Task: estimate the HSE06 with spin–orbit coupling result for p-type carriers in KAg₂PS₄ [#121].
Answer: Seebeck coefficient (1e+18 cm⁻³ doping, 300 K) 419 μV/K, Seebeck coefficient (1e+19 cm⁻³ doping, 300 K) 228 μV/K, Seebeck coefficient (1e+20 cm⁻³ doping, 300 K) 80 μV/K and Seebeck coefficient (1e+21 cm⁻³ doping, 300 K) 56 μV/K

Q: What does r2SCAN+rVV10 give for orthorhombic lead zirconate (001) on top of rhombohedral barium titanate (112̄0)?
A: The separation work is 1.21 J/m2, the minimum interfacial distance is 2.10 Å and the interface dipole Δ is 0.663 eV.

Q: What does r2SCAN give for Li₆Cu₁₆Si₇ [#225]?
A: The ω_p,mid/ω_p,max (principal values) is 1, the solar-weighted absorptance of a planar surface is 39 %, the daylight transmittance at a film thickness of 10 nm is 37 %, the Q_LSP (−ε′/ε″) at 633 nm is 0.47, the reflectance R at λ = 633 nm is 56 % and the reflectance difference between polarizations at 633 nm is 0 points.

Q: What does r2SCAN+rVV10 give for BaIn₄Te₇ [#31]?
A: The calculated Kane energy parameter of the lowest vertical band-to-band transition is 0.11 eV.

Q: What does HSE06 give for the In 3d5/2 core level of Ba₂InRuO₆ [#164]?
A: The core-electron binding energy (CEBE) measured from the VB top is 439.59 eV.

Q: What does r2SCAN give for beta-Sn₂P₂O₇ [#2]?
A: The vibrational free energy at 50 K is 83 meV atom⁻¹, the vibrational free energy at 100 K is 80 meV atom⁻¹, the vibrational free energy at 200 K is 68 meV atom⁻¹, the vibrational free energy at 298 K is 49 meV atom⁻¹, the vibrational free energy at 600 K is -42 meV atom⁻¹ and the vibrational free energy at 1000 K is -214 meV atom⁻¹.

Q: What does HSE06 with spin–orbit coupling give for free carriers (electrons) in RbCO₂N₅ [#9] (remark: The electrons are so heavy that they may hop rather than move in bands, which the calculation assumes)?
A: The Seebeck coefficient (1e+18 cm⁻³ doping, 600 K) is -817 μV/K, the Seebeck coefficient (1e+19 cm⁻³ doping, 600 K) is -619 μV/K, the Seebeck coefficient (1e+20 cm⁻³ doping, 600 K) is -420 μV/K and the Seebeck coefficient (1e+21 cm⁻³ doping, 600 K) is -218 μV/K.

In experiments on Pt (Fm-3m), a = 3.923 Å (cubic, 300 K) and the density is 21450 kg/m³ (cubic, 293 K).
Task: estimate the r2SCAN result for Pt [Fm-3m].
Answer: lattice parameter a 3.944 Å, crystal density 21.13 g/cm^3, average nearest-neighbor distance 2.789 Å and Pt–neighbour distance averaged over the 12 closest atoms 2.789 Å

Q: What does r2SCAN give for Ca₃Pd₇Au₂ [#166]?
A: The 450 nm reflectance is 52 %, the 550 nm reflectance is 59 %, the 633 nm reflectance is 62 % and the 650 nm reflectance is 63 %.

Task: estimate the r2SCAN+U result for FeTi₄(PO₄)₆ [#2].
Answer: average second-order on-site IFC of Fe atoms 115 N/m, average second-order on-site IFC of Ti atoms 403 N/m, average second-order on-site IFC of P atoms 984 N/m and average second-order on-site IFC of O atoms 354 N/m

Task: estimate the r2SCAN+rVV10 result for C₂₃H₃₈N₂O [#5].
Answer: formation energy -0.2 eV/atom

Task: estimate the r2SCAN+rVV10 result for Pm-3m NdZn(110) on P-3m1 Mg3Nb6O11(11-20) (remark: this method failed a lab check: work of separation).
Answer: separation work 2.38 J/m2

Q: What does PBEsol give for NiRe₂O₈ [#164] (+1% biaxial strain parallel to (0001))?
A: The calculated band gap is 1.5 eV.

Q: What does PBEsol+DMFT give for cubic perovskite BaNbO3 [Pm-3m]?
A: The largest screened d-shell local moment in the paramagnetic phase is 0.193 Bohr magnetons and the largest instantaneous d-shell magnetic moment is 1.489 Bohr magnetons.

Task: estimate the PBEsol result for CdHgC4N4Se2S2 [C2].
Answer: arithmetic mean of the Voigt and Reuss shear moduli 2.84 GPa, aggregate Young's modulus Y (VRH) 7.14 GPa, highest Gamma-point phonon wavenumber of the calculated cell 2158 cm^-1, enthalpy of mixing ΔH_mix from the I4̄ end members CdHgC₄N₄Se₄ and CdHgC₄N₄S₄ 0.089 meV atom⁻¹, VRH Poisson's ratio 0.257 and longitudinal wave speed c_L in a polycrystal 1.607 km/s

Task: estimate the r2SCAN+U result for AcRhPuO₆ [#149].
Answer: average partial charge on rhodium by Bader partitioning 1.48 e, average partial charge on actinium by Bader partitioning 2.41 e, average partial charge on plutonium by Bader partitioning 2.59 e and average partial charge on oxygen by Bader partitioning -1.08 e

Q: What does r2SCAN and r2SCAN+rVV10 give for ordered Ga₀.₇₅Al₀.₂₅Sb [#215] (remark: signs depend on the cell's orientation)?
A: The lattice contribution to the linear electro-optic coefficient r41 is 0.94 pm/V.

Task: estimate the HSE06 with spin–orbit coupling result for free carriers (electrons) in Ba₃Zr₂TiO₉ [#164].
Answer: maximum S²σ/τ at 300 K for abs(S) ≥ 100 μV/K 19 ×10¹⁰ W/(m K² s)

Q: What does r2SCAN+rVV10 give for Tl₅AsS₄ [#12]?
A: The formation energy is -0.3 eV/atom.

Q: What does r2SCAN give for Cu₂GeSeS₂ [#44]?
A: The one-dimensional rms displacement of Cu atoms at 0 K is 0.053 Å, the one-dimensional rms displacement of Ge atoms at 0 K is 0.041 Å, the one-dimensional rms displacement of Se atoms at 0 K is 0.042 Å and the one-dimensional rms displacement of S atoms at 0 K is 0.050 Å.

Task: estimate the r2SCAN result for MgRhPtAl [#216].
Answer: D(E_F) 0.43 per eV per atom

Task: estimate the r2SCAN+rVV10 result for the (0 0 1) surface of Ba₂CaTi₃O₉ [#123] (remark: from the mean of two faces 3.3 eV apart; about 1.8 eV more on a face of like energy; the crystal distorts in a learned potential).
Answer: E_vac − E_CBM (semilocal DFT) 2.39 eV and surface semilocal ionization energy 4.59 eV

Q: What does r2SCAN+rVV10 give for C₁₀H₈Cl₂CuN₂ [#2]?
A: The calculated minimum direct band gap is 1.73 eV.

Q: What does r2SCAN give for LaPdAu₂ [#59]?
A: The mean Bader atomic volume of lanthanum is 19.3 Å^3, the mean Bader atomic volume of palladium is 19.8 Å^3 and the mean Bader atomic volume of gold is 22.2 Å^3.

Q: What does r2SCAN give for Sc₂GeTe [#166]?
A: The free-carrier plasma energy without interband screening is 2.17 eV, the minimum unscreened plasma energy over polarizations is 2.09 eV, the lowest plasmon energy is 16.34 eV, the total solar absorptance of an opaque surface is 56 %, the daylight transmittance of a 10 nm film is 35 % and the hyperbolic spectral bandwidth Δ(ħω) is 0.00 eV.

Task: estimate the r2SCAN result for Ba2Pd4As3P [P-4m2].
Answer: ε_2 at 3 eV excluding the intraband (Drude) term 5.6 and ε_2 at 5 eV excluding the intraband (Drude) term 7.1

Q: What does SevenNet-0 (machine-learned potential) give for Ni₅MgAs [#123]?
A: The volume is 13 Å³ per atom.

Q: What does HSE06 with spin–orbit coupling give for LiAg₃O₂ [#72]?
A: The σ/τ at zero doping and T = 900 K is 6.6e-05 ×10¹⁸ per Ω m s.

Q: What does r2SCAN+U give for Ra2YbMoO6 [R-3m]?
A: The modulus of the Yb atomic spin moment with SO coupling is 0.67 Bohr magnetons, the modulus of the Mo atomic spin moment with SO coupling is 0.48 Bohr magnetons and the net spin magnetic moment including spin–orbit interaction is 0.09 μB per formula unit.

Q: What does r2SCAN+rVV10 give for Ba4RhCuZn2 [P-6m2]?
A: The 400–700 nm absorption cross section per volume of a sphere in water in the small-particle limit is 33 μm²/μm³ and the 700–1350 nm absorption cross section per volume of a sphere in water in the small-particle limit is 8.2 μm²/μm³.

Q: What does r2SCAN give for filled skutterudite CeRu₄P₁₂ (600 K)?
A: The upper cut-off frequency enclosing 50% of the integrated spectral thermal conductivity κ(ω) for 100 nm grains is 127 cm^-1 and the upper cut-off frequency enclosing 90% of the integrated spectral thermal conductivity κ(ω) for 100 nm grains is 262 cm^-1.

Q: What does HSE06 with spin–orbit coupling give for the In₀.₈₁₂₅Al₀.₁₈₇₅As₀.₅₆₂₅P₀.₄₃₇₅/InGaP (In content 93.75%) interface, strained to In₀.₉₃₇₅Ga₀.₀₆₂₅P (110)?
A: The conduction band offset ΔE_c (positive if lower in In₀.₈₁₂₅Al₀.₁₈₇₅As₀.₅₆₂₅P₀.₄₃₇₅) is -0.032 eV, the valence band offset ΔE_v (positive if lower in In₀.₉₃₇₅Ga₀.₀₆₂₅P) is 0.229 eV, the calculated bandgap of In₀.₈₁₂₅Al₀.₁₈₇₅As₀.₅₆₂₅P₀.₄₃₇₅ is 1.215 eV and the calculated bandgap of In₀.₉₃₇₅Ga₀.₀₆₂₅P is 1.411 eV.